Calculations on the cesium thallium molybdenum fluoride Cs₂TlMoF₆ in Fm-3m with r2SCAN+U yield an electron effective mass of 0.62 m_e.
With r2SCAN+rVV10, we obtain for Se(Zn) in monoclinic zinc tungsten oxide (1 in 4) (remark: doubtful) a computed largest spacing between adjacent energy levels near the Fermi level of 1.905 eV.
Calculations on 4H-zinc monosulfide (+2% uniaxial strain along [11-20], other dimensions held) with LDA yield an E(ε) − E(0) of 3.157 meV/atom and a σ (uniaxial, tension positive) of 2.667 GPa.
With r2SCAN+rVV10, we obtain for InGaP₂(112) (P-4m2) [zincblende (110)] on a RbDyO₂(10-11) (R-3m) substrate an interfacial work of separation of 0.809 J/m², a shortest nearest-neighbor distance across the interface of 1.85 angstrom and an interface dipole Δ of 3.15 eV.
Calculations on V₂HfSc₄Li₂N₈ in P3m1 (double counting: fixed, bands: pbesol, kelvin: 600) with PBEsol+DMFT at 600 K with a fixed double counting yield a DMFT magnetic-ion character of the band-edge states (lesser of the two edge values, 0 if there is no gap or a broad band defines it) of 0.00 %.
Calculations on intermetallic Y₄ScIr₅ in P4/mmm with r2SCAN yield an average partial charge on yttrium by Bader partitioning of 1.68 e, an average partial charge on scandium by Bader partitioning of 1.65 e and an average partial charge on iridium by Bader partitioning of -1.68 e.
With r2SCAN+rVV10, we obtain for γ-Ni₃₁Si₁₂ a heat of formation of -0.48 eV per atom. Experiment gives it a formation enthalpy of -1850 kJ/mol.
With r2SCAN+D4, we obtain for Cu₃Lu₃SeS₅ in P31m an electron effective mass of 0.72 m_e.
Calculations on the magnesium lanthanum platinum phosphide MgLaPt₂P₂ in P-3m1 with HSE06 yield a heat of formation of -1.20 eV per atom.
Calculations on the hafnium zirconium titanium nitride Hf₄Zr₂TiN₇ in R3m with TPSS yield a DOS near EF (about ±0.4 eV) of 0.336 states/eV per atom.
Calculations on the lanthanum yttrium scandium oxide LaY₃Sc₄O₁₂ in Pm (at 600 K) with r2SCAN yield a lattice component of thermal conductivity (κl) of 1.8 W/(m·K), a phonon thermal conductivity of the isotopically pure crystal of 1.8 W/(m·K), a lattice thermal conductivity at a grain size of 100 nm of 1.6 W/(m·K), a phonon thermal diffusivity of 0.59 mm²/s, a heat capacity at constant volume (Cv) of 3.10 MJ/(m³ K) and a heat-capacity-weighted anharmonic phonon linewidth as a percentage of frequency of 7.9.
With r2SCAN, we obtain for Pd3SnSb2 in P21/m a spectral width of the indefinite-permittivity range of 0.00 eV and a mean ε2 over 800–2500 nm (interband only, no Drude term) of 42.
With r2SCAN, we obtain for the gold indium antimonide Au₂InSb in R-3m a R at λ = 450 nm of 78 %, a R at λ = 550 nm of 79 %, a R at λ = 633 nm of 79 % and a R at λ = 650 nm of 80 %.
With r2SCAN + SOC, we obtain for free carriers (electrons) in In₄SeS₃ in Pmn2₁ (remark: The undoped crystal's own electrons and holes change the coefficient by 10 μV/K or more up to 10¹⁸ per cm³ at 900 K, and the second set's often at heavier doping and lower temperature too. Those values hang on the gap, and on giving electrons and holes the same relaxation time. r2SCAN usually makes a gap too narrow. HSE06 gives these bands a gap of 1.48 eV) a Seebeck coefficient α for a doping density of 1e+18/cm³ at 900 K of -545 μV/K, a Seebeck coefficient α for a doping density of 1e+19/cm³ at 900 K of -359 μV/K and a Seebeck coefficient α for a doping density of 1e+20/cm³ at 900 K of -176 μV/K.
Calculations on Fr2AuCl5 in I4mm with r2SCAN+rVV10 shifted to the HSE06 gap yield a n(E ⊥ c) at 589 nm of 3.86 and a refractive index n in the crystallographic c direction at λ = 589 nm of 2.76.
With r2SCAN, we obtain for Y3CuSnS7 in P63 an electron effective mass of 0.78 m_e.
Calculations on non-crystalline Al–Si–La–O (25.9 at.% Al, 6.6 at.% Si, 6.2 at.% La and 61.3 at.% O) with r2SCAN+rVV10 (remark: a learned potential made the glass) yield a cv (harmonic, 500 K) of 0.765 J/(g K) and a cv (harmonic, 600 K) of 0.804 J/(g K).
Calculations on Al(B) in platinum boride Pt₃B in P222₁ (1 in 8) with HSE06 yield a DOS near EF (about ±0.4 eV) of 0.362 states/eV per atom.
Calculations on NH₄Au(SCN)₂ in C2/c with r2SCAN+rVV10 yield an energy above hull (E_hull) of 158 meV/atom, a cohesive energy of 4.14 eV per atom, a calculated density of 3.34 g/cc and an E_form (SOC) of -0.043 eV per atom.
With r2SCAN, we obtain for intermetallic Ta₃V₂Ru in P4/mmm an abs. cross section per particle volume (small sphere in water, 400–700 nm) of 12 μm²/μm³ and an abs. cross section per particle volume (small sphere in water, 700–1350 nm) of 4.7 μm²/μm³.
With r2SCAN, we obtain for Hf8C2N3 in C2/m a net magnetic moment μ of 0.00 μB/atom.
With rVV10, we obtain for the cesium yttrium cadmium selenide CsYCdSe₃ in Cmcm a heat of formation of -1.37 eV per atom.
With r2SCAN, we obtain for CaTiSi2O7 in C2 (remark: signs depend on the cell's orientation) a Pockels coefficient r61 of -0.85 pm/V and a Pockels coefficient r22 of 0.09 pm/V.
Calculations on Mn₃Mg₃Se₄Te₂ in P3m1 with LDA (remark: not the ground state) yield a maximum local spin moment of 4.825 μ_B.
With r2SCAN+U, we obtain for the magnesium zinc chromium oxide Mg₃₀ZnCrO₃₂ in P4/mmm a μ0M of 0.078 T.
With optB86b-vdW, we obtain for intermetallic MnIr₇ in Fm-3m (remark: not the ground state) a V/N of 14.1 Å3/atom.
With r2SCAN, we obtain for intermetallic IrCu₃ in P4/nmm a mean ε2 over 800–2500 nm (interband only, no Drude term) of 56.
Calculations on hexagonal zirconium ruthenium phosphide with r2SCAN yield a mean CLTE (100 K) of 5.0 ppm/K, a mean CLTE (200 K) of 7.6 ppm/K, a mean CLTE (300 K) of 8.4 ppm/K, a mean CLTE (400 K) of 8.8 ppm/K, a mean CLTE (500 K) of 8.9 ppm/K and a mean CLTE (700 K) of 9.1 ppm/K.
With r2SCAN shifted to the HSE06 gap, we obtain for NaRuC₂O₆ in R-3 a long-wavelength refractive index of 1.92, a high-frequency dielectric constant ε∞ of 3.68, a n at 589 nm of 2.01, a Δn(λ → ∞) of 0.372, a Δn(589 nm) of 0.480 and a direct absorption onset at α = 1 μm⁻¹ of 2.56 eV.
With r2SCAN+U, we obtain for the magnesium chromium fluoride MgCrF₆ in R-3 (at 600 K) a frequency ω at which the normalized cumulative κL of 100 nm grains reaches 50% of 85 cm^-1 and a frequency ω at which the normalized cumulative κL of 100 nm grains reaches 90% of 338 cm^-1.
With r2SCAN+rVV10, we obtain for In₄SbAs₃ (100) in P-43m (outermost layer a half-occupied layer of SbAs, subsurface 2 In) an outward displacement of the outermost Sb atoms relative to the slab centre of 0.17 angstrom and an outward displacement of the outermost As atoms relative to the slab centre of -0.04 angstrom.
With r2SCAN, we obtain for the barium indium germanide Ba₄InGe₃ in Pmm2 (remark: metallic, and in good metals electrons carry most of the heat) a ratio of bulk modulus to shear modulus of 1.60, a speed of longitudinal sound waves of 3.27 km/s, a transverse sound velocity of 1.91 km/s, an average elastic wave velocity vm of 2.12 km/s, a Debye temperature of 192 K and a glass limit of κ_lat of 0.37 W/(m·K).